| formula | space group | functional | remark | result |
|---|---|---|---|---|
| ZrV5Ga2N2 | Amm2 | r²SCAN+SOC | - | unit-cell volume (Z = 2) 251.4 Å³; volume per atom 12.57 Å³ |
| ZrTa2C | P63/mmc | PET-OMat-S (machine-learned potential) | - | unit-cell volume 130.4 Å³; number of atoms in the cell 8 |
| LiLaAl3 | I4mm | r²SCAN | - | unit-cell volume 208.7 Å³; number of formula units Z 2; volume per atom 20.87 Å³ |
| ilmenite-type LiAsO3 | - | r²SCAN | - | unit-cell volume (hexagonal axes, 30 atoms) 283.7 Å³ |
| Ta2SnO6 | C2/c | r²SCAN+D3(BJ) | - | unit-cell volume (36 atoms) 462.1 Å³; volume per atom 12.84 Å³ |
| Pt2SiP6 | P21/c | r²SCAN | - | unit-cell volume 565.9 Å³; number of formula units Z 4 |
| 2H-TaS2 | P63/mmc | r²SCAN+D3(BJ) | - | unit-cell volume (6 atoms) 117.4 Å³ |
| Lu4ZrAg5 | P4/mmm | HISS | - | unit-cell volume (Z = 1) 223.8 Å³; volume per atom 22.38 Å³ |
| CdCu5 | P6/mmm | SCAN | - | unit-cell volume (Z = 1) 80.93 Å³; volume per atom 13.49 Å³ |
| In2SeS | P-6m2 | rev-vdW-DF2 | - | unit-cell volume 228.3 Å³; number of formula units Z 2 |
| KMgCl3 | Pnma | r²SCAN+rVV10 | - | unit-cell volume 468.2 Å³; number of formula units Z 4 |
| Pd2NiTe4 | C2/m | PET-OMat-S (machine-learned potential) | - | unit-cell volume 315.4 Å³; number of formula units Z 2 |
| SrHfSb2 | R-3m | r²SCAN+rVV10 | - | unit-cell volume (hexagonal axes) 355.8 Å³; number of atoms in the cell 12 |
| RuIn3 | P42/mnm | PET-MAD-S 1.6 (machine-learned potential) | - | unit-cell volume (Z = 4) 356.2 Å³ |
| CoAgIr | Imm2 | PET-OMat-S (machine-learned potential) | - | unit-cell volume 88.75 Å³; number of formula units Z 2 |
| Tb2RhIr | Fm-3m | r²SCAN | - | unit-cell volume (Z = 4) 319.2 Å³; volume per atom 19.95 Å³ |
| Zn26CrO27 | Fm-3m | r²SCANh | - | unit-cell volume 2097 Å³; number of formula units Z 4 |
| B2 CuSc | Pm-3m | PET-OMAD-S (machine-learned potential) | - | unit-cell volume (2 atoms) 33.06 Å³; volume per atom 16.53 Å³ |
| PbLaS2F | P4/nmm | vdW-DF-cx | - | unit-cell volume (Z = 2) 236.1 Å³ |
| InTe | P63/mmc | r²SCAN+D3(BJ) | - | unit-cell volume 288.7 Å³; number of atoms in the cell 8 |
| K3VO4 | I-42m | GGA-PBEsol | - | unit-cell volume 315.9 Å³; number of formula units Z 2; volume per atom 19.74 Å³ |
| Cs2Zn3NpF12 | R-3m | r²SCAN+U | - | unit-cell volume (hexagonal axes, Z = 3) 939.1 Å³ |
| Ta2VW5 | I4/mmm | r²SCAN | - | unit-cell volume (Z = 2) 256.0 Å³ |
| CoIrGeSi | Pmn21 | MACE-MPA-0 (machine-learned potential) | doubtful: it relaxed to a cell whose proportions differ from the given one's by over 8% | unit-cell volume (8 atoms) 112.0 Å³ |